Simulation summary

Crystal, Symmetry, Theory, Result
Co1 Cu1 Fr1 S2, I4̄m2, r2SCAN, unit cell volume (Z = 2) 227.3 Å³
Al2 O4 Pb1, Ama2, r2SCAN, cell volume (28 atoms) 394.8 Å³
LiCuAg2Cl4, Fmm2, PET-OMat-S+D3(BJ) (machine-learned potential), cell volume V (Z = 4) 713.0 Å³
Cd1 Li1 O2 Rb1, P3m1, r2SCAN, volume of the unit cell 77.55 Å³; number of atoms in the cell 5
ordered Sn₀.₅Ge₀.₅P, I4̄2d, rev-vdW-DF2, volume of the unit cell (16 atoms) 376.6 Å³
SrRu2O8, R-3, r2SCAN, volume of the unit cell (hexagonal axes) 524.0 Å³; number of atoms in the cell 33
Ce1 Ga1 O3, Pm3̄m, PBEsol, cell volume V 56.84 Å³; number of atoms in the cell 5
Bi1 I1 Te1, P3̄m1, r2SCAN+rVV10, unit cell volume (Z = 2) 230.5 Å³